## C4H20MnN2O10S2 (No. 2)
r²SCAN+U+rVV10 results
2p-projected electron count per N site in the occupied bands: 3.4
occupied N 2p band centre relative to the VBM: -7.89 eV
1s-projected electron count per H site in the occupied bands: 0.5
occupied H 1s band centre relative to the VBM: -7.11 eV
3d-projected electron count per Mn site in the occupied bands: 5.2
occupied Mn 3d band centre relative to the VBM: -1.80 eV

## Hg2BiTlBr4 (No. 8)
r²SCAN+rVV10 results
5d-projected electron count per Hg site in the occupied bands: 10
occupied Hg 5d band centre relative to the VBM: -5.80 eV
4p-projected electron count per Br site in the occupied bands: 5.4
occupied Br 4p band centre relative to the VBM: -2.84 eV

## EuB2H8 (No. 60)
r²SCAN results
1s-projected electron count per H site in the occupied bands: 0.9
occupied H 1s band centre relative to the VBM: -6.47 eV

## C30H24N4 (No. 2)
r²SCAN+rVV10 results
2p-projected electron count per C site in the occupied bands: 2.7
occupied C 2p band centre relative to the VBM: -5.79 eV
1s-projected electron count per H site in the occupied bands: 0.7
occupied H 1s band centre relative to the VBM: -6.92 eV
2p-projected electron count per N site in the occupied bands: 3.5
occupied N 2p band centre relative to the VBM: -5.67 eV

## AuPt2S4 (No. 10)
r²SCAN results
5d-projected electron count per Pt site in the occupied bands: 8.4
occupied Pt 5d band centre relative to the VBM: -3.97 eV
5d-projected electron count per Au site in the occupied bands: 9.6
occupied Au 5d band centre relative to the VBM: -3.43 eV
3p-projected electron count per S site in the occupied bands: 4.4
occupied S 3p band centre relative to the VBM: -4.11 eV

## AgYOS (No. 166)
r²SCAN results
3p-projected electron count per S site in the occupied bands: 4.9
occupied S 3p band centre relative to the VBM: -2.64 eV

## C15H11ClN2O3 (No. 2)
r²SCAN+rVV10 results
2p-projected electron count per C site in the occupied bands: 2.6
occupied C 2p band centre relative to the VBM: -4.82 eV
1s-projected electron count per H site in the occupied bands: 0.7
occupied H 1s band centre relative to the VBM: -5.03 eV
2p-projected electron count per O site in the occupied bands: 4.4
occupied O 2p band centre relative to the VBM: -3.76 eV

## Sr4SCl6 (No. 137)
r²SCAN+rVV10 results
3p-projected electron count per S site in the occupied bands: 5.5
occupied S 3p band centre relative to the VBM: -0.07 eV
3p-projected electron count per Cl site in the occupied bands: 5.8
occupied Cl 3p band centre relative to the VBM: -2.32 eV

## C14H9Fe2O7PS2 (No. 2)
r²SCAN+rVV10 results
3p-projected electron count per P site in the occupied bands: 1.8
occupied P 3p band centre relative to the VBM: -5.23 eV
2p-projected electron count per O site in the occupied bands: 4.5
occupied O 2p band centre relative to the VBM: -5.45 eV
3p-projected electron count per S site in the occupied bands: 4.2
occupied S 3p band centre relative to the VBM: -2.64 eV

## CrFeNi2 (P4/mmm)
r²SCAN results
3d-projected electron count per Cr site in the occupied bands: 5.1
normalized first moment of the occupied Cr 3d projected density of states about EF: -2.29 eV
3d-projected electron count per Fe site in the occupied bands: 6.7
normalized first moment of the occupied Fe 3d projected density of states about EF: -3.06 eV
3d-projected electron count per Ni site in the occupied bands: 8.8
normalized first moment of the occupied Ni 3d projected density of states about EF: -2.32 eV

## Ca2BN2Cl (Pnma)
r²SCAN results
2p-projected electron count per B site in the occupied bands: 1.5
occupied B 2p band centre relative to the VBM: -2.56 eV
2p-projected electron count per N site in the occupied bands: 4.5
occupied N 2p band centre relative to the VBM: -1.84 eV
3p-projected electron count per Cl site in the occupied bands: 5.7
occupied Cl 3p band centre relative to the VBM: -3.60 eV

## GdIrBN (P4/nmm)
r²SCAN results
2p-projected electron count per B site in the occupied bands: 2.2
normalized first moment of the occupied B 2p projected density of states about EF: -5.12 eV
2p-projected electron count per N site in the occupied bands: 4.1
normalized first moment of the occupied N 2p projected density of states about EF: -4.17 eV

## La3Ba4F17 (No. 1)
r²SCAN results
2p-projected electron count per F site in the occupied bands: 5.6
occupied F 2p band centre relative to the VBM: -1.77 eV

## AlPO4 (Ima2)
r²SCAN results
3p-projected electron count per Al site in the occupied bands: 0.7
occupied Al 3p band centre relative to the VBM: -4.41 eV
3p-projected electron count per P site in the occupied bands: 1.1
occupied P 3p band centre relative to the VBM: -5.22 eV
2p-projected electron count per O site in the occupied bands: 5.1
occupied O 2p band centre relative to the VBM: -2.72 eV

## La6RuPt3 (P21/c)
r²SCAN results
5d-projected electron count per Pt site in the occupied bands: 8.9
normalized first moment of the occupied Pt 5d projected density of states about EF: -3.52 eV

## Pd4SiAs (No. 62)
r²SCAN results
4d-projected electron count per Pd site in the occupied bands: 9.2
normalized first moment of the occupied Pd 4d projected density of states about EF: -3.72 eV
3p-projected electron count per Si site in the occupied bands: 2.7
normalized first moment of the occupied Si 3p projected density of states about EF: -4.92 eV
4s-projected electron count per As site in the occupied bands: 1.7
normalized first moment of the occupied As 4s projected density of states about EF: -11.83 eV

## 2H-InAgO2 (No. 194)
r²SCAN results
2p-projected electron count per O site in the occupied bands: 5.0
occupied O 2p band centre relative to the VBM: -3.11 eV

## In3AgSr (No. 107)
r²SCAN results
4d-projected electron count per Ag site in the occupied bands: 9.8
normalized first moment of the occupied Ag 4d projected density of states about EF: -5.18 eV
5s-projected electron count per In site in the occupied bands: 1.2
normalized first moment of the occupied In 5s projected density of states about EF: -5.43 eV
5p-projected electron count per In site in the occupied bands: 2.3
normalized first moment of the occupied In 5p projected density of states about EF: -2.64 eV

## SrGe2VO7 (No. 5)
r²SCAN+U results
2p-projected electron count per O site in the occupied bands: 5.0
occupied O 2p band centre relative to the VBM: -3.19 eV

## full-Heusler GaNbNi2
r²SCAN results
4p-projected electron count per Ga site in the occupied bands: 2.6
normalized first moment of the occupied Ga 4p projected density of states about EF: -3.81 eV

## C10H8N2OS2 (No. 2)
r²SCAN+rVV10 results
2p-projected electron count per N site in the occupied bands: 3.2
occupied N 2p band centre relative to the VBM: -4.00 eV
3p-projected electron count per S site in the occupied bands: 3.7
occupied S 3p band centre relative to the VBM: -3.27 eV

## Ir4ZrY2Ge3 (No. 115)
r²SCAN results
4s-projected electron count per Ge site in the occupied bands: 1.3
normalized first moment of the occupied Ge 4s projected density of states about EF: -9.77 eV
4p-projected electron count per Ge site in the occupied bands: 2.9
normalized first moment of the occupied Ge 4p projected density of states about EF: -4.10 eV

## Y4Ir3Ga (Pmm2)
r²SCAN results
4d-projected electron count per Y site in the occupied bands: 2.0
normalized first moment of the occupied Y 4d projected density of states about EF: -2.25 eV
5d-projected electron count per Ir site in the occupied bands: 8.2
normalized first moment of the occupied Ir 5d projected density of states about EF: -2.36 eV
4s-projected electron count per Ga site in the occupied bands: 1.2
normalized first moment of the occupied Ga 4s projected density of states about EF: -6.79 eV

## Rh2Y5Te (No. 140)
r²SCAN results
5p-projected electron count per Te site in the occupied bands: 4.5
normalized first moment of the occupied Te 5p projected density of states about EF: -4.42 eV